Calculated properties

compound	space group	theory	result
rhombohedral Y2CS	R3m	DFT-r2SCAN	in-plane (ab) electron effective mass 0.27 m_0; electron effective mass along [001] 0.56 m_0
monoclinic C8H10K4O13	C2	r²SCAN+rVV10	hole effective mass at 3° from the c* axis 5.0 m_0; hole mass along the b-axis 9.5 m_0; hole effective mass at 3° from the a axis 24 m_0